compound; space group; functional; result
KNa2H3F6; C2/m; r²SCAN; "maximum phonon frequency at Γ (simulation cell) 1444 1/cm; KHF2–NaHF2 mixing energy (R-3m endmembers as reference) 6.008 meV/atom"
PtCoSi4; #123; SOGGA; maximum phonon frequency at Γ (simulation cell) 452.1 1/cm
AuCaP; #63; PBEsol; maximum phonon frequency at Γ (simulation cell) 331.1 1/cm
Ir3P3I5Cl; #157; vdW-DF2; maximum phonon frequency at Γ (simulation cell) 410.5 1/cm
ordered Sb2Te2.75S0.25; #6; r²SCAN+D3(BJ); "maximum phonon frequency at Γ (simulation cell) 280.8 1/cm; Sb2S3–Sb2Te3 mixing energy (Pnma endmembers as reference) 7.443 meV/atom"
ordered ZnSn0.5Ge0.5P0.5As1.5; #1; HSE06; "maximum phonon frequency at Γ (simulation cell) 353.6 1/cm; Zn2Ge2PAs3–Zn2Sn2PAs3 mixing energy (C2 endmembers as reference) 5.700 meV/atom"
ZrHfN2Se; #12; HSE06; "maximum phonon frequency at Γ (simulation cell) 691.2 1/cm; Hf2N2Se–Zr2N2Se mixing energy (P-3m1 endmembers as reference) 0.217 meV/atom"
ordered Hf0.25Zr0.75Pb2; #8; PET-OMAD-S (machine-learned potential); "maximum phonon frequency at Γ (simulation cell) 145.1 1/cm; ZrPb2–HfPb2 mixing energy (Cmcm endmembers as reference) 0.972 meV/atom"